intermetallic Y₄PdAu₃ (space group #25) | r2SCAN | hull distance 0.0 meV/atom | cohesive energy (E_coh) 4.81 eV/atom | electronic density of states at the Fermi level N(E_F) 0.64 per eV per atom | γ_bare 12.16 mJ/(mol K²) | mass per unit volume 9.31 g/cc | heat of formation with spin-orbit effects included -0.980 eV/atom
YCuAl2 (space group R-3m) | r2SCAN | hull distance 18 meV/atom | cohesive energy (E_coh) 4.30 eV/atom | electronic density of states at the Fermi level N(E_F) 0.53 per eV per atom | γ_bare 5.00 mJ/(mol K²) | mass per unit volume 4.79 g/cc